Task: estimate the r2SCAN+rVV10 result for fibrous red P (space group P-1).
Answer: nearest neighbours (P–P) 2.19 Å

Q: What does r²SCAN give for Zr2NiSi3 (space group #69)?
A: The shear modulus is 98.0 GPa, the Young's modulus is 243 GPa, the Poisson ratio is 0.24, the density is 5.69 g/cm³, the hydrostatic bulk modulus is 152 GPa and the universal anisotropy index is 0.12.

Task: estimate the r2SCAN+rVV10 with HSE06 band edges result for a bilayer with tin disulfide on top of In2Se3-oct (remark: this method failed a lab check: barrier for holes).
Answer: hole barrier from the lower sheet into the upper 0.487 eV

Task: estimate the r²SCAN result for BaSrCdMoO6 (space group #216).
Answer: volume 14.2 Å³/atom

Q: What does r2SCAN + spin-orbit coupling give for holes in TiSb2 (space group I4/mcm) (remark: The undoped crystal's own electrons and holes change the coefficient by 10 μV/K or more up to 10²¹ per cm³ at 300 K, up to 10²¹ at 600 K and up to 10²¹ at 900 K, and the second set's often at heavier doping and lower temperature too. Those values, of which some even have their sign reversed, hang on the overlap, and on giving electrons and holes the same relaxation time. HSE06 gives these bands no gap)?
A: The Seebeck coefficient at 300 K (doping 1e+18 per cm³) is -21 μV/K, the Seebeck coefficient at 300 K (doping 1e+19 per cm³) is -21 μV/K, the Seebeck coefficient at 300 K (doping 1e+20 per cm³) is -19 μV/K and the Seebeck coefficient at 300 K (doping 1e+21 per cm³) is 32 μV/K.

Q: What does HSE06 give for substitutional arsenic on the tantalum site in amorphous Ta0.2857O0.7143 (remark: this method failed its lab check; a learned potential made the glass)?
A: The standard deviation over sites of the transition level above valence band (+1/0) is 0.21 eV, the standard deviation over sites of the transition level above valence band (0/-1) is 0.33 eV, the standard deviation over sites of the transition level above valence band (-1/-2) is 0.35 eV and the standard deviation over sites of the transition level above valence band (0/-2) is 0.26 eV.

Task: estimate the r²SCAN result for Ba2Pd4CuSb3 (space group #115).
Answer: states at the Fermi level 0.48 per eV per atom

Task: estimate the GGA-PBEsol result for Ta3Ag (space group #65) (at 8 GPa).
Answer: volume 16.7 Å³/atom

Q: What does r2SCANh give for InAl4N5 (space group I-4)?
A: The volume is 11.2 Å³/atom.

Task: estimate the r²SCAN result for NbMnP (space group Pnma).
Answer: resistivity times mean free path along worst axis 20.4 ×10⁻¹⁶ Ω m²

Q: What does HSE06 give for Ag3ClF3 (space group P-1)?
A: The sizes of the largest moments within atomic spheres (Ag) is 0.48 μB, the sizes of the largest moments within atomic spheres (Cl) is 0.12 μB and the sizes of the largest moments within atomic spheres (F) is 0.10 μB.

Task: estimate the r²SCAN result for V2Pd8Au (space group C2/m).
Answer: resistivity times mean free path along worst axis 23.0 ×10⁻¹⁶ Ω m²